Calculated properties

Compound	Space group	Theory	Remark	Net magnetic moment [μB per formula unit]
TlBiSe2	P-3m1	r2SCAN+rVV10	-	0.00
rhombohedral F12 K2 Ni3 Pd1	R-3m, rhombohedral	r2SCAN+U	-	2.00
hexagonal Al5 Co2	P6_3/mmc, hexagonal	r2SCAN meta-GGA	-	0.00
trigonal barium cobalt tantalate	P-3m1, trigonal	r2SCAN meta-GGA	other calculations of this phase find no net moment	3.0
Tl3GeTe3	R-3	r2SCAN+rVV10	-	0.00
hexagonal Ag1 Ru2	P-6m2, hexagonal	r2SCAN meta-GGA	another spin order may be lower	0.56
orthorhombic Ba1 Hg1 Na2 Sb2	Pmc2_1, orthorhombic	r2SCAN+rVV10	-	0.00
NaErO2	C2/c	r2SCAN meta-GGA	4f moments left out	0.00
cubic Fe1 Mn2 Si1	F-43m, cubic	PBEsol+SOC	not the ground state; doubtful	2.01
monoclinic N4 Pa1 Pu2 Y1	P2/m, monoclinic	r2SCAN meta-GGA	-	0.00
BiAl(BO3)2	P-31c	r2SCAN meta-GGA	-	0.00
hexagonal As3 Cs3 Ge1 Li2	P-62m, hexagonal	r2SCAN+rVV10	-	0.00
cubic As7 Bi1 Ga8	F-43m, cubic	HSE06 hybrid DFT	-	0.00
monoclinic Pd1 S6 Ta2	C2/m, monoclinic	rev-vdW-DF2	-	0.00
CsGaCl4	Pnma	r2SCAN+rVV10	-	0.00
orthorhombic As2 Nd1 Pd2 Sr1	Imm2, orthorhombic	HISS	another spin order may be lower	3.01
tetragonal Cd1 Fe1 O2	I4_122, tetragonal	PBE+U	another spin order may be lower	3.99
tetragonal Ca1 Ce1 La1 Zn1	I4/mmm, tetragonal	r2SCAN meta-GGA	another spin order may be lower	1.91
orthorhombic Ni(IO3)2·2H2O	Pbca, orthorhombic	r2SCAN+rVV10	-	0.00
tetragonal Fe1 Mn1 Pd2	P4/mmm, tetragonal	r2SCAN meta-GGA	-	0.00
CrMn2P12	C2/c	r2SCAN meta-GGA	-	0.00
orthorhombic Ag2 As3 Ca3 Na1	Amm2, orthorhombic	DFT (PBE)	-	0.00
tetragonal Co1 Cs1 O4 Rb2	I-4m2, tetragonal	vdW-DF2	another spin order may be lower	4.0
CsCuMnSe3	P21/m	r2SCAN+rVV10	-	3.13
monoclinic Co1 K2 O4 Zn2	C2/c, monoclinic	PBE+U	-	0.00
tetragonal Cu1 Rh2 Zn1	P4/mmm, tetragonal	r2SCAN meta-GGA	-	1.0
orthorhombic Ag3 Cd2 Eu1	Cmmm, orthorhombic	LDA (VWN)	another spin order may be lower	7.07
Nb2AlC MAX phase	P6_3/mmc, hexagonal	r2SCAN meta-GGA	-	0.00
triclinic Ga1 In1 S3	P-1, triclinic	r2SCAN meta-GGA	-	0.00
hexagonal Ho1 Lu1 Pt1	P-62m, hexagonal	DFT (PBE)	4f moments left out	0.00
hexagonal Al3 Cu1 Zr2	P6_3/mmc, hexagonal	r2SCAN meta-GGA	-	1.39
tetragonal K3 O2 Rb1	P4_2/mcm, tetragonal	r2SCAN meta-GGA	-	0.00